When B32 LiGa is calculated with r2SCAN+SOC (remark: The undoped crystal's own electrons and holes change the coefficient by 10 μV/K or more up to 10²⁰ per cm³ at 300 K, up to 10²⁰ at 600 K and up to 10²⁰ at 900 K, and the second set's often at heavier doping and lower temperature too. Those values, of which some even have their sign reversed, hang on the overlap, and on giving electrons and holes the same relaxation time. r2SCAN can close a real gap. HSE06 gives these bands no gap), the ratio of electrical conductivity to relaxation time at 300 K without doping is 88 ×10¹⁸ per Ω m s, the ratio of electrical conductivity to relaxation time at 600 K without doping is 100 ×10¹⁸ per Ω m s and the ratio of electrical conductivity to relaxation time at 900 K without doping is 120 ×10¹⁸ per Ω m s.

We ran HSE06+SOC on Sr2ScTaS6 (P21/c) and found that its ratio of electrical conductivity to relaxation time at 900 K without doping is 0.00037 ×10¹⁸ per Ω m s.

When trigonal Ca₂Bi₂Se₅ (P3̄m1) is calculated with HSE06+SOC, the σa/τ (undoped, 600 K) is 0.0030 ×10¹⁸ per Ω m s, the σa/τ (undoped, 900 K) is 0.054 ×10¹⁸ per Ω m s, the relaxation-time-normalized electrical conductivity of the undoped crystal parallel to the c axis at 600 K is 0.00060 ×10¹⁸ per Ω m s and the relaxation-time-normalized electrical conductivity of the undoped crystal parallel to the c axis at 900 K is 0.0070 ×10¹⁸ per Ω m s.

When tetragonal Cu₂BeGeS₄ (I4̄2m) is calculated with r2SCAN+SOC (remark: The undoped crystal's own electrons and holes change the coefficient by 10 μV/K or more up to 10¹⁸ per cm³ at 600 K and up to 10¹⁹ at 900 K, and the second set's often at heavier doping and lower temperature too. Those values, of which some even have their sign reversed, hang on the gap, and on giving electrons and holes the same relaxation time. r2SCAN usually makes a gap too narrow. HSE06 gives these bands a gap of 1.53 eV), the ratio of electrical conductivity to relaxation time at 600 K without doping is 0.010 ×10¹⁸ per Ω m s and the ratio of electrical conductivity to relaxation time at 900 K without doping is 0.17 ×10¹⁸ per Ω m s.

We ran HSE06+SOC on rhombohedral ZnInAsTe (R3m) and found that its ratio of electrical conductivity to relaxation time at 600 K without doping is 0.0012 ×10¹⁸ per Ω m s and its ratio of electrical conductivity to relaxation time at 900 K without doping is 0.029 ×10¹⁸ per Ω m s.

We ran HSE06+SOC on monoclinic Cu₂ZnGeTe₃S (Cm) and found that its ratio of electrical conductivity to relaxation time at 300 K without doping is 0.00034 ×10¹⁸ per Ω m s, its ratio of electrical conductivity to relaxation time at 600 K without doping is 0.049 ×10¹⁸ per Ω m s and its ratio of electrical conductivity to relaxation time at 900 K without doping is 0.36 ×10¹⁸ per Ω m s.

We ran HSE06+SOC on Tc2P3 (C2/m) and found that its σ/τ (undoped, best-conducting axis, 300 K) is 290 ×10¹⁸ per Ω m s, its σ/τ (undoped, best-conducting axis, 600 K) is 290 ×10¹⁸ per Ω m s, its σ/τ (undoped, best-conducting axis, 900 K) is 290 ×10¹⁸ per Ω m s, its σ2/τ (undoped, 300 K) is 140 ×10¹⁸ per Ω m s, its σ2/τ (undoped, 600 K) is 140 ×10¹⁸ per Ω m s and its σ2/τ (undoped, 900 K) is 140 ×10¹⁸ per Ω m s.

We ran HSE06+SOC on galena (PbS) and found that its ratio of electrical conductivity to relaxation time at 300 K without doping is 0.0060 ×10¹⁸ per Ω m s, its ratio of electrical conductivity to relaxation time at 600 K without doping is 0.27 ×10¹⁸ per Ω m s and its ratio of electrical conductivity to relaxation time at 900 K without doping is 1.2 ×10¹⁸ per Ω m s.

When monoclinic La₂Ti₂O₅Se₂ (C2/m) is calculated with r2SCAN+SOC (remark: The undoped crystal's own electrons and holes change the coefficient by 10 μV/K or more up to 10¹⁸ per cm³ at 900 K, and the second set's often at heavier doping and lower temperature too. Those values hang on the gap, and on giving electrons and holes the same relaxation time. r2SCAN usually makes a gap too narrow. HSE06 gives these bands a gap of 1.50 eV), the ratio of electrical conductivity to relaxation time at 600 K without doping is 0.0023 ×10¹⁸ per Ω m s and the ratio of electrical conductivity to relaxation time at 900 K without doping is 0.050 ×10¹⁸ per Ω m s.

We ran HSE06+SOC on ScSbS3 (P21/m) and found that its σ/τ (undoped, best-conducting axis, 600 K) is 2e-05 ×10¹⁸ per Ω m s, its σ/τ (undoped, best-conducting axis, 900 K) is 0.0026 ×10¹⁸ per Ω m s, its σ2/τ (undoped, 600 K) is 1.8e-05 ×10¹⁸ per Ω m s, its σ2/τ (undoped, 900 K) is 0.0022 ×10¹⁸ per Ω m s, its undoped electrical conductivity over relaxation time along the third principal axis at 600 K is 6.4e-06 ×10¹⁸ per Ω m s and its undoped electrical conductivity over relaxation time along the third principal axis at 900 K is 0.00065 ×10¹⁸ per Ω m s.

We ran r2SCAN+SOC on trigonal SrMg₂P₂ (P3̄m1) and found that its σa/τ (undoped, 900 K) is 0.00028 ×10¹⁸ per Ω m s and its relaxation-time-normalized electrical conductivity of the undoped crystal parallel to the c axis at 900 K is 0.00011 ×10¹⁸ per Ω m s.

We ran r2SCAN+SOC on orthorhombic Tb₂SnS₅ (Pbam) (remark: The undoped crystal's own electrons and holes change the coefficient by 10 μV/K or more up to 10¹⁹ per cm³ at 600 K and up to 10²⁰ at 900 K, and the second set's often at heavier doping and lower temperature too. Those values, of which some even have their sign reversed, hang on the gap, and on giving electrons and holes the same relaxation time. r2SCAN usually makes a gap too narrow. In the DFT code and without spin-orbit coupling, HSE06 gives these bands a gap of 0.93 eV) and found that its σa/τ (undoped, 300 K) is 0.00020 ×10¹⁸ per Ω m s, its σa/τ (undoped, 600 K) is 0.042 ×10¹⁸ per Ω m s, its σa/τ (undoped, 900 K) is 0.32 ×10¹⁸ per Ω m s, its intrinsic b-axis conductivity per unit relaxation time (σb/τ) at T = 300 K is 0.00028 ×10¹⁸ per Ω m s, its intrinsic b-axis conductivity per unit relaxation time (σb/τ) at T = 600 K is 0.073 ×10¹⁸ per Ω m s and its intrinsic b-axis conductivity per unit relaxation time (σb/τ) at T = 900 K is 0.61 ×10¹⁸ per Ω m s.